compound, space group, method, atomic volume [Å³ per atom]
ordered K0.5Na0.5N3, P4/nbm, r2SCAN, 14.3
titanium tungsten carbide TiW4C5, R-3m, r2SCAN, 10.2